Simulation summary

Q: What does r2SCAN give for Hf2TaVCr8 [P-4m2]?
A: The volume is 13.8 Å³/atom.